Computed values

RuNi8 [I4/mmm] by MACE-MPA-0 (machine-learned potential) -> cell volume V (18 atoms) 203.9 Å³
Mn₃Fe [No. 123] by DFT-r2SCAN -> cell volume V (4 atoms) 52.32 Å³
LaTiP2 [R-3m] by PET-OMAD-S (machine-learned potential) -> cell volume V (hexagonal axes, Z = 3) 238.1 Å³
Ga2SnO3 [P21/m] by r2SCAN+rVV10 -> cell volume V (12 atoms) 175.0 Å³
Hg₂Be₂SeTe₃ [No. 156] by DFT-PBEsol -> cell volume V 213.7 Å³, number of formula units Z 1
Rb2Pb2STe2 [C2/m] by DFT (LDA) -> cell volume V 524.5 Å³, number of formula units Z 2
ZrRhIrZn [No. 216] by DFT-r2SCAN -> cell volume V 248.0 Å³, number of formula units Z 4
WMo3N4 [P-6m2] by DFT-PBEsol -> cell volume V 79.10 Å³, number of formula units Z 1
NaAgMnCl6 [C2] by r2SCAN+U+rVV10 -> cell volume V 427.3 Å³, number of atoms in the cell 18
AgBi [No. 51] by rev-vdW-DF2 -> cell volume V (8 atoms) 197.6 Å³
Fe₂₁Al₂B₆ [No. 225] by DFT-r2SCAN -> cell volume V 1217 Å³, number of formula units Z 4
PtSb₂ [No. 58] by PET-OMAD-S (machine-learned potential) -> cell volume V 140.6 Å³, number of atoms in the cell 6, volume per atom 23.44 Å³